DFT results

At the r2SCAN level, TaIr3 (P63/mmc) shows a net moment per formula unit of 0.00 μB.